Calculated properties

According to HSE06 with spin-orbit coupling where it matters, averaged at 300 K, over all directions, 3C-SiC (space group #216) has a direction-averaged hole mass from HSE06 of 0.68 m0. Measurements on it find a hole mass of 0.45 m_e (3C).
According to HSE06 with spin-orbit coupling where it matters, averaged at 300 K, over all directions, SrAg2SiS4 (space group I222) has a direction-averaged hole mass from HSE06 of 0.42 m0.